La$_2$Si$_2$O$_7$ (001) with an Ag (111) overlayer by r²SCAN+rVV10 with HSE06 band edges (remark: this method failed a lab check: a barrier's change between two metals on one substrate) → n-type Schottky barrier 3.09 eV, p-type Schottky barrier 3.86 eV
norbergite-type Al$_3$BO$_6$ by r²SCAN → ε$_{elec}$ from r2SCAN 3.00
Fe$_2$TaY [No. 123] by r²SCAN → formation energy per atom 0.15 eV per atom
Ca$_2$SrZn [No. 123] by OFR2 → density of states N(E) averaged over approximately E$_F$ ± 0.2 eV 0.993 states/eV per atom, average Fermi velocity 3.584 10⁵ m/s
Sc2GeO5 [C2/c] by r²SCAN → average QTAIM charge of Sc 2.13 e, average QTAIM charge of Ge 2.49 e, average QTAIM charge of O -1.35 e
VS$_2$ in bilayer form by r²SCAN+rVV10 (remark: this method failed a lab check: work of separation) → interfacial work of separation 0.323 J m-2
Hf$_3$ScZn$_8$ [No. 156] by r²SCAN → DOS at E$_F$ with SOC 0.61 per eV per atom, atomisation energy per atom including spin-orbit effects 3.11 eV per atom
Ba$_3$S$_2$Se$_5$Th [No. 44], $\mathrm{N_{S}}$ defect by HSE06 → (+/0) level relative to the valence band maximum 0.34 eV, donor ionization energy (+/0) 2.14 eV, acceptor ionization energy (0/-) 1.22 eV, (0/-) level's depth below the conduction band minimum 1.27 eV
monoclinic BaBiO$_3$ [No. 12], +3% [001] uniaxial strain by WC → density of states N(E) averaged over approximately E$_F$ ± 0.2 eV 0.091 states/eV per atom, strain energy 7.028 meV per atom, longitudinal stress in uniaxial tension (+) or compression (−) 4.533 GPa
Cr$_5$V$_3$ [No. 123], biaxial ε$_∥$ = +2%, (110) plane by r²SCAN (remark: doubtful) → strain energy 10.24 meV per atom
BaPtPb3 [I4mm] by r²SCAN → barium 5p occupation number per atom 5.9, Ba 5p-band center vs. E$_F$ (occupied states) -14.32 eV, platinum 5d occupation number per atom 9.1, Pt 5d-band center vs. E$_F$ (occupied states) -3.19 eV, lead 6s occupation number per atom 1.7, Pb 6s-band center vs. E$_F$ (occupied states) -8.65 eV
Ga$_2$Ru$_4$ScZn [No. 123] by r²SCAN + spin-orbit coupling → spin magnetisation 0.19 T
Ag$_5$Ga$_3$ [No. 25] by r²SCAN → Drude plasma frequency 7.26 eV, Fermi velocity v$_F$ (rms) 11.4 ×10⁵ m/s, ρλ 11.2 ×10⁻¹⁶ Ω m², lowest free-carrier plasma energy 6.84 eV, highest plasma frequency ω$_p$ in any direction 7.73 eV, resistivity × MFP along the best axis 9.59 ×10⁻¹⁶ Ω m²
CuO$_8$ScW$_2$ [No. 2], electron transport by HSE06 + spin-orbit coupling → maximum S²σ/τ at 300 K 12 ×10¹⁰ W/(m K² s), maximum S²σ/τ at 600 K 25 ×10¹⁰ W/(m K² s), maximum S²σ/τ at 900 K 29 ×10¹⁰ W/(m K² s)
AgVO$_3$·H$_2$O [No. 62] by HSE06 → computed VBM–CBM gap 3.33 eV
CuMnInTe3 [Cm] by r²SCAN+rVV10 → indium 5p occupation number per atom 1.7, tellurium 5s occupation number per atom 1.7, VBM-referenced center of mass of the occupied Te 5s partial DOS -11.42 eV, tellurium 5p occupation number per atom 4.6, VBM-referenced center of mass of the occupied Te 5p partial DOS -2.95 eV
CuHgSe$_2$Tl [No. 13] by r²SCAN+rVV10 → zz component of the Tl electric-field-gradient tensor in its principal axis system 4.22 ×10²¹ V/m², zz component of the Cu electric-field-gradient tensor in its principal axis system -8.66 ×10²¹ V/m², η of the EFG at Cu 0.16, modulus of the copper nuclear quadrupole coupling e²Qq/h 46.1 MHz, highest Cu NQR frequency 23.1 MHz
GaZrMoO6 [P42nm] by r²SCAN+U → magnetic moment per atom 0.00 μ_B/atom
Sc5Sb [Cmmm] by r²SCAN → total spin moment M$_{spin}$ with spin–orbit coupling (SOC) 3.43 μB per formula unit
Pu2HBr3 [C2/m] by HSE06 → computed direct band gap 0.16 eV
C$_{12}$H$_{12}$O$_3$SeW [No. 2] by r²SCAN+rVV10 → hole mass 8° off [01$\bar{1}$] 45 m₀
TcH$_3$C$_2$O$_2$Cl$_2$ [No. 2] by HSE06 → computed direct band gap 2.96 eV
K$_4$Np$_3$O$_{12}$Pa [No. 12] by r²SCAN → ΔE$_{hull}$ 37 meV per atom, cohesive energy of the solid 5.91 eV per atom, mass density 6.71 g/cc, energy of formation including the spin-orbit interaction -3.095 eV per atom
Mn2SiO4 [Pnma] by rev-vdW-DF2 → longitudinal sound velocity 6.56 km s⁻¹, transverse sound velocity v$_t$ 3.23 km s⁻¹, Debye temperature θ$_D$ 473 K [experiment: longitudinal speed of sound 6.988 km/s (olivine, single crystal, 298 K, Hill average of single-crystal constants, resonance), transverse speed of sound 3.636 km/s (olivine, single crystal, 298 K, Hill average of single-crystal constants, resonance), Debye temperature 535.2 K (olivine, single crystal, 298 K, from elastic constants, Hill average of single-crystal constants, resonance)]
COTi$_4$ [No. 10] by WC → formation energy per atom -1.36 eV per atom
CuNa$_2$O$_2$Rb [No. 139] by SevenNet-l3i5 (machine-learned potential) → formation energy per atom -1.12 eV per atom
CdGaSbS [R3m], Sb on S's site, in the growth that favours it most by r²SCAN+rVV10 with HSE06 band edges → formation energy at the VBM for charge state 0 0.79 eV, formation energy at the VBM for charge state -1 0.82 eV
SrEuGe2N4 [I-4] by r²SCAN → magnetisation μ$_{0M}$ 0.72 T
Cu$_2$Se$_2$SiTe$_2$Zn [No. 42], electron transport by r²SCAN + spin-orbit coupling (remark: The undoped crystal's own electrons and holes change the coefficient by 10 μV/K or more up to 10¹⁸ per cm³ at 600 K and up to 10¹⁹ at 900 K, and the second set's often at heavier doping and lower temperature too. Those values hang on the gap, and on giving electrons and holes the same relaxation time. r2SCAN usually makes a gap too narrow. HSE06 gives these bands a gap of 0.85 eV) → maximum S²σ/τ at 300 K 2.6 ×10¹⁰ W/(m K² s), maximum S²σ/τ at 600 K 11 ×10¹⁰ W/(m K² s), maximum S²σ/τ at 900 K 23 ×10¹⁰ W/(m K² s)
Sr2CuNSe [P4/mmm] by r²SCAN → VB1–VB2 splitting 0.00 eV
Co (0001) deposited on HfN (001) by r²SCAN+rVV10 → ideal work of separation (W$_{sep}$) 3.35 J m-2, W$_{adh}$ (upper limit 2 × metal surface energy) 3.35 J m-2, contact angle 71.7 °, film–substrate separation 2.20 Å
In$_2$Na$_4$PSb [No. 38] by MS1 → computed VBM–CBM gap 0.00 eV